First-principles data

At the r2SCAN+rVV10 level, tetragonal CuIn₂PSe₂ (space group I4̄m2) (evaluated at temperature T = 600 K) shows a phonon frequency below which 50% of the heat is carried for a grain size of 100 nm of 41 1/cm and a phonon frequency below which 90% of the heat is carried for a grain size of 100 nm of 94 1/cm.
At the r2SCAN+rVV10 level, lizardite (Mg₃Si₂O₅(OH)₄) (space group P31m) (evaluated at temperature T = 300 K) shows a phonon frequency below which 50% of the heat is carried for a grain size of 100 nm of 122 1/cm and a phonon frequency below which 90% of the heat is carried for a grain size of 100 nm of 269 1/cm.
At the r²SCAN level, rhombohedral ordered Cs₂K₀.₅Li₀.₅GaF₆ (space group R3̄m) (evaluated at temperature T = 300 K) shows a phonon frequency below which 50% of the heat is carried for a grain size of 100 nm of 34 1/cm and a phonon frequency below which 90% of the heat is carried for a grain size of 100 nm of 105 1/cm.
At the r²SCAN level, monoclinic antimony pentoxide (Sb₂O₅) (space group C2/c) (evaluated at temperature T = 300 K) shows a phonon frequency below which 50% of the heat is carried for a grain size of 100 nm of 100 1/cm and a phonon frequency below which 90% of the heat is carried for a grain size of 100 nm of 228 1/cm.
According to r²SCAN, CsGdMo2O8 (space group P2/c) (at 300 K) has a phonon frequency below which 50% of the heat is carried for a grain size of 100 nm of 70 1/cm and a phonon frequency below which 90% of the heat is carried for a grain size of 100 nm of 414 1/cm.
At the r2SCAN+U level, FeInF6 (space group R-3) (at 600 K) shows a phonon frequency below which 50% of the heat is carried for a grain size of 100 nm of 62 1/cm and a phonon frequency below which 90% of the heat is carried for a grain size of 100 nm of 285 1/cm.
According to r²SCAN, monoclinic tin(IV) pyrophosphate (SnP₂O₇) (space group P2₁/c) (evaluated at temperature T = 300 K) has a phonon frequency below which 50% of the heat is carried for a grain size of 100 nm of 83 1/cm and a phonon frequency below which 90% of the heat is carried for a grain size of 100 nm of 325 1/cm.
At the r2SCAN+rVV10 level, orthorhombic Ba₂TmInSe₅ (space group Cmc2₁) (evaluated at temperature T = 300 K) shows a phonon frequency below which 50% of the heat is carried for a grain size of 100 nm of 43 1/cm and a phonon frequency below which 90% of the heat is carried for a grain size of 100 nm of 104 1/cm.
According to r2SCAN+rVV10, KDyS2 (space group R-3m) (at 600 K) has a phonon frequency below which 50% of the heat is carried for a grain size of 100 nm of 73 1/cm and a phonon frequency below which 90% of the heat is carried for a grain size of 100 nm of 133 1/cm.
According to r²SCAN, monoclinic lanthanum yttrium oxide (LaYO₃) (space group P2₁/m) (evaluated at temperature T = 600 K) has a phonon frequency below which 50% of the heat is carried for a grain size of 100 nm of 65 1/cm and a phonon frequency below which 90% of the heat is carried for a grain size of 100 nm of 286 1/cm.
According to r2SCAN+U, tetragonal Mg₃₀NiFeO₃₂ (space group P4/mmm) (evaluated at temperature T = 300 K) has a phonon frequency below which 50% of the heat is carried for a grain size of 100 nm of 168 1/cm and a phonon frequency below which 90% of the heat is carried for a grain size of 100 nm of 401 1/cm.
According to r²SCAN, LaZrSbO6 (space group P312) (at 300 K) has a phonon frequency below which 50% of the heat is carried for a grain size of 100 nm of 71 1/cm and a phonon frequency below which 90% of the heat is carried for a grain size of 100 nm of 260 1/cm.
At the r²SCAN level, monoclinic CuIn₅S₈ (space group C2) (evaluated at temperature T = 300 K) shows a phonon frequency below which 50% of the heat is carried for a grain size of 100 nm of 40 1/cm and a phonon frequency below which 90% of the heat is carried for a grain size of 100 nm of 72 1/cm.
At the r²SCAN level, monoclinic vanadium tetraphosphide (VP₄) (space group C2/c) (evaluated at temperature T = 300 K) shows a phonon frequency below which 50% of the heat is carried for a grain size of 100 nm of 134 1/cm and a phonon frequency below which 90% of the heat is carried for a grain size of 100 nm of 265 1/cm.
According to r²SCAN, hexagonal strontium sulfate (SrSO₄) (space group P6₄22) (evaluated at temperature T = 300 K) has a phonon frequency below which 90% of the heat is carried for a grain size of 100 nm of 144 1/cm.
At the r²SCAN level, orthorhombic germanium monoxide (GeO) (space group P2₁2₁2₁) (evaluated at temperature T = 600 K) shows a phonon frequency below which 50% of the heat is carried for a grain size of 100 nm of 52 1/cm and a phonon frequency below which 90% of the heat is carried for a grain size of 100 nm of 211 1/cm.